DFT results

With r²SCAN, we obtain for the (001) surface of InNbO4 (P2/c) (ending in O over O and InNb, from the bulk band edges) a VBM depth below vacuum of 7.4 eV.
With r²SCAN, we obtain for the (010) surface of double perovskite MgO6Sr2U a VBM depth below vacuum of 5.7 eV.
Calculations on a (100) surface slab of AlInO3 (thickness: approx. 10 Å, indexing: ordered cell) with HISS yield a VBM depth below vacuum of 8.4 eV.
With MS1, we obtain for the (010) surface of GeSiN2O (Cc) (8.5 Å film) a VBM depth below vacuum of 6.6 eV.
With r²SCAN, we obtain for the (100) surface of ZnSeO3 (Pbca) (ending in O over Se, from the bulk band edges) a VBM depth below vacuum of 7.6 eV.
Calculations on the (010) surface of AlCNSi (Pmc2_1) with r2SCAN+rVV10 yield a VBM depth below vacuum of 5.8 eV.
Calculations on a sheet of InSbGeTe4 (R3m) (1 layer) with HSEsol (remark: doubtful) yield a VBM depth below vacuum of 5.6 eV.
Calculations on the (114) surface of Mg4SeTe3 (P-4m2) (terminated by Mg4SeTe3 over Mg4SeTe3, from the bulk band edges) with r2SCAN+rVV10 yield a VBM depth below vacuum of 6.1 eV.
Calculations on the (10-11) surface of MgO3Pd (R3c) (terminated by O over Pd, O and Mg, from the bulk band edges) with HSE yield a VBM depth below vacuum of 7.3 eV.
With r²SCAN, we obtain for the (110) surface of IrO6PtSr2 (C2/m) (terminated by O over Sr, from the bulk band edges) a VBM depth below vacuum of 4.3 eV.
With r²SCAN, we obtain for the (010) surface of Gd3InO36Ta12 (Cm) a VBM depth below vacuum of 6.9 eV.
Calculations on a (100) surface slab of HgS2Zn (thickness: approx. 10 Å, indexing: ordered cell) with HSE yield a VBM depth below vacuum of 6.4 eV.
Calculations on the (110) surface of Ag2CdSiTeS3 (Cm) (ending in half a plane of Te over Ag, from the bulk band edges) with r²SCAN yield a VBM depth below vacuum of 5.8 eV.
Calculations on the (001) surface of C9H10AgNO3 (P2_1) (terminated by H over H and C, from the bulk band edges) with HSE yield a VBM depth below vacuum of 5.9 eV.
With HSE, we obtain for the (100) surface of Se5SnSr4 (I4) (terminated by a half-occupied layer of SnSe over SrSe, from the bulk band edges) a VBM depth below vacuum of 4.6 eV.
With r²SCAN, we obtain for the (01-12) surface of SrZr4(AsO4)6 (R-3) (ending in As over O, from the bulk band edges) a VBM depth below vacuum of 7.6 eV.
Calculations on the (11-1) surface of silver indium diphosphate (P2_1/c) (terminated by 2 O (out of 5 O) over O (out of PO2), P, Ag, Ag, O, PO (out of PO2), 3 O (out of 5 O) and O, from the bulk band edges) with HSE yield a VBM depth below vacuum of 9.2 eV.
Calculations on the (001) surface of Mg2SeTe (I-42d) (terminated by a half-occupied layer of Mg over TeSe, from the bulk band edges) with r2SCAN+rVV10 yield a VBM depth below vacuum of 6.7 eV.
Calculations on the (101) surface of AgAlTe2 (I-42d) (ending in Ag over Te, from the bulk band edges) with HSE yield a VBM depth below vacuum of 5.5 eV.
Calculations on the (11-20) surface of SrCaNF (R3m) (9.0 Å film) with HSE yield a VBM depth below vacuum of 2.9 eV.
With r²SCAN, we obtain for the (10-2) surface of CuMg(SeO4)2 (P21/c) (ending in O over half a plane of Cu and O, from the bulk band edges) a VBM depth below vacuum of 8.1 eV.
With r²SCAN, we obtain for the (100) surface of CsO3Pa (Pm-3m) a VBM depth below vacuum of 4.2 eV.
Calculations on the (110) surface of KHoW2O8 (C2/c) (ending in O over 2 O, from the bulk band edges) with HSE (remark: 4f levels left out) yield a VBM depth below vacuum of 8.0 eV.
With r2SCAN+rVV10, we obtain for the (101) surface of Cu2GaAlTe4 (I-42m) (ending in half a plane of Ga over Te, from the bulk band edges) a VBM depth below vacuum of 5.1 eV.